1. Lu2Cu2Sn(301) slab [P4/mbm]: r2SCAN workfunction 3.55 eV
2. Li2ZnSe2(011) slab [Pmm2]: r2SCAN+rVV10 surface energy γ 0.52 J/m2
3. Nb2Fe3Sn [P63/mmc]: r2SCAN spectral reflectance R(λ) at 450 nm 51 %, spectral reflectance R(λ) at 550 nm 55 %, spectral reflectance R(λ) at 633 nm 54 %, spectral reflectance R(λ) at 650 nm 54 %
4. Cr6AlSi [Pm-3]: r2SCAN average Bader volume of Cr 12.3 Å3, average Bader volume of Al 9.6 Å3, average Bader volume of Si 15.7 Å3
5. LaOSe [Cmce]: r2SCAN average on-site harmonic force constant for lanthanum 166 N/m, average on-site harmonic force constant for oxygen 113 N/m, average on-site harmonic force constant for selenium 105 N/m
6. Ni4PtCu15 [P4/mmm]: r2SCAN spectral reflectance R(λ) at 450 nm 60 %, spectral reflectance R(λ) at 550 nm 63 %, spectral reflectance R(λ) at 633 nm 62 %, spectral reflectance R(λ) at 650 nm 63 %
7. Zr4Ir7Sn6 [Im-3m]: r2SCAN total DOS at the Fermi energy calculated with SOC 0.34 per eV per atom
8. AgNb2PS10 [C2/c]: r2SCAN+rVV10 Pugh ratio (K/G) 2.11, longitudinal sound velocity 3.45 km/s, transverse speed of sound 1.86 km/s, average sound velocity 2.08 km/s, ΘD 222 K, minimum lattice thermal conductivity κ_min 0.52 W/m-K
9. Pd3Au2AgSn6 [C2/m]: HSE06 (remark: doubtful: it includes the strain energy of another functional's geometry) formation energy from the elements -0.36 eV atom⁻¹
10. C7H5Cl2FN2O3 [P-1]: r2SCAN+rVV10 ΔE(VB1–VB2) 0.00 eV
11. SnCdSeTe [Pm], on the lattice of SnZnSeTe: r2SCAN mean density of states in a window of roughly ±0.2 eV centred on EF 0.059 states/eV per atom
12. PbGeTeO6 [P312]: r2SCAN magnetic moment per atom 0.00 μB per atom
13. Ba3ScIrO6 [R-3c]: r2SCAN single-crystal elastic constant C11 189 GPa, single-crystal elastic constant C12 86.0 GPa, single-crystal elastic constant C13 63.4 GPa, single-crystal elastic constant C33 244 GPa, single-crystal elastic constant C44 48.9 GPa, single-crystal elastic constant C14 6.4 GPa
14. Dy3AlC [Pm-3m]: r2SCAN real relative permittivity (n² − k²) at 633 nm 12, imaginary part of the relative permittivity at 633 nm 17
15. Cs2ReI2Br4 [I4/mmm]: r2SCAN+rVV10 magnetic moment per atom 0.00 μB per atom
16. SrY2Sn2 [P4/mbm]: r2SCAN total DOS at the Fermi energy calculated with SOC 0.55 per eV per atom
17. La3RuSb [Pm-3m]: HSE06 theoretical E_gap 0.00 eV
18. K3Na(BO3)2 [P-3m1]: HSE06 theoretical smallest direct band-gap energy Eg,dir 2.05 eV
19. Zr4GaGe7 [I-4m2]: r2SCAN product of resistivity and electron mean free path along the least favourable axis 72.0 ×10⁻¹⁶ Ω m²
20. Cr3Rh2Ir3 [Immm]: r2SCAN Fermi-level density of states 0.71 per eV per atom
21. HoNiPb5 [Cm]: r2SCAN formation energy from the elements -0.18 eV atom⁻¹
22. MgZnSe2 [Pmn21], H_i: HSE06 trap level Et − Ev (+/−) 1.72 eV, trap depth Ec − Et (+/−) 1.29 eV
23. Cs3NaU2S6 [C2/m]: r2SCAN+rVV10 magnetic moment per atom 0.33 μB per atom
24. La2Au3Sn [Pmm2]: r2SCAN single-crystal elastic constant C11 81.9 GPa, single-crystal elastic constant C12 56.5 GPa, single-crystal elastic constant C13 46.0 GPa, single-crystal elastic constant C22 155 GPa, single-crystal elastic constant C23 88.3 GPa, single-crystal elastic constant C33 145 GPa